Calculated properties

* BaMgCu2Al2 in P-3m1, no. 164: PBEsol lowest optical phonon at the zone centre (negative if imaginary) 75.68 cm⁻¹
* Hf4ZnGa10Al in P4mm, no. 99: r2SCAN volume 16.6 Å³/atom
* SrSi7P10 in P1, no. 1, Sr interstitial: r2SCAN with HSE06 band edges (remark: further charges may be stable) transition level above valence band (+2/+1) 1.28 eV, transition level below conduction band (+2/+1) 0.08 eV, transition level above valence band (+1/0) 1.34 eV, transition level below conduction band (+1/0) 0.02 eV
* cobalt titanate (CoTiO3) in R-3, no. 148, after r2SCAN+U structural relaxation: G0W0 from HSE06 with spin-orbit coupling calculated band gap 3.95 eV [expt.: band gap = 2.25 eV]
* CsErP4O12 in P21/c, no. 14: r2SCAN mean Bader basin volume (Cs) 34.1 Å³, mean Bader basin volume (Er) 12.3 Å³, mean Bader basin volume (P) 2.9 Å³, mean Bader basin volume (O) 15.2 Å³
* Ba2Pt3AuSb4 in P-4m2, no. 115: r2SCAN+rVV10 permittivity at 633 nm (ε1) -1.6, permittivity at 633 nm (ε2) 12
* Mg2CrN3 in Cmc21, at 600 K: r2SCAN lattice thermal conductivity 12 W/(m K), isotopically pure lattice thermal conductivity 12 W/(m K), lattice thermal conductivity in 100 nm grains 8.3 W/(m K), lattice thermal diffusivity 3.7 mm²/s, isochoric heat capacity 3.21 MJ/(m³ K), heat capacity weighted anharmonic linewidth percent of frequency 2.6
* In2Ga2S3Te in Pm, no. 6: PET-OMat-S (machine-learned potential) (remark: doubtful: it relaxed to a cell whose proportions differ from the given one's by over 8%) shear modulus (Hill average) 11.32 GPa, Young's modulus (Hill average) 27.59 GPa, Poisson's ratio (Hill average) 0.219, longitudinal speed of sound in a polycrystal 2.652 km/s, transverse speed of sound in a polycrystal 1.591 km/s, elastic Debye temperature 173.6 K
* Pt4TiGa3Ge4 in P-43m, no. 215: r2SCAN (remark: without LO-TO splitting) highest zone-center phonon 275 cm-1
* C17H19NO2S in Cc: r2SCAN+rVV10 volume 9.2 Å³/atom
* F-43m AgI(100)/I-42d AgInTe2(001) heterointerface, lattice match 2: r2SCAN+rVV10 with dielectric-dependent hybrid r2SCAN band edges (remark: not checked against measurements) valence offset (film less substrate) -0.74 eV, conduction offset (film less substrate) 1.30 eV
* IrPdP in P4/nmm, no. 129: r2SCAN unscreened plasma energy of free electrons 3.01 eV, lowest plasmon 21.32 eV, sunlight absorbed by an opaque piece 50 %, daylight through a 10 nm film 27 %, width of hyperbolic range 0.00 eV, mean interband ε2 from 800 to 2500 nm 20
* YSiTe3 in P-31m, at 300 K: r2SCAN+rVV10 median speed (heat carriers along the best direction) 1.5 km/s, median lifetime (heat carriers along the best direction) 24 ps
* ZnLaPt2Al2 in P-3m1, no. 164, constrained to the MgLaPt2Al2 lattice: HSE06 lowest optical phonon at the zone centre (negative if imaginary) 57.58 cm⁻¹
* Sc8As3PSe3 in R-3m, no. 166: r2SCAN interband ε2 (3 eV) 11, interband ε2 (5 eV) 8.1
* lead titanate (PbTiO3) in P4122, no. 91, (101) surface: r2SCAN surface energy 0.80 J/m2